DFT results

Within hybrid DFT (HSE06), spinel MgIn₂Se₄ is found to have a calculated minimum direct energy gap of 1.84 eV, a calculated electronic band gap E_g with SOC included of 1.73 eV and a calculated lowest direct bandgap including spin-orbit interaction of 1.73 eV.
Within DFT (r2SCAN), the (001) facet of monoclinic Ni₁₉Ge₁₂ in C2 (terminated by 3 Ni, with Ni₂Ge₃, 3 Ni and NiGe₃ beneath) is found to have a WF of 4.3 eV.
Within DFT-LDA, a neutral vanadium vacancy in monoclinic V₂Al₃ in C2/m (30-atom supercell) is found to have a N(E) within ~0.4 eV of E_F of 0.609 states/eV per atom.
monoclinic K₂SrSnSeS₃ in Cc was studied in DFT (r2SCAN), where its enthalpy of formation equals -1.4 eV atom⁻¹.
K4Mo3O7(O2)4·2H2O in P-1 was studied in r2SCAN shifted to the HSE06 gap, where its index of refraction at 589 nm for light polarized almost perpendicular to the ac-plane equals 1.80, its real part of the refractive index at 589 nm with the electric field 9° off the a axis equals 1.82 and its refractive index (589 nm, 11° from c) equals 1.85.
Within r2SCAN with HSE06 band edges, a Zr atom occupying a Ta lattice site in orthorhombic Ta₃N₅ in Cmcm (Wyck. 4c, x/a = 0, y/b = 0.2, z/c = 0.25) is found to have an E(+3/−1) - E_VBM of 0.67 eV and an E_CBM - E(+3/−1) of 1.57 eV.
RbErZnS3 in Cmcm was studied in r2SCAN+rVV10 shifted to the HSE06 gap, where its refractive index n along [100] at λ = 589 nm equals 2.28, its index of refraction for b-polarized light (589 nm) equals 2.17 and its n_c(589 nm) equals 2.29.
Within DFT (r2SCAN), trigonal NaTlNpF₆ in P-31c is found to have an energy above hull (E_hull) of 64 meV/atom, a cohesive energy of 4.71 eV atom⁻¹, a crystallographic density D_x of 5.33 g/cm^3 and an E_form (SOC) of -3.270 eV atom⁻¹.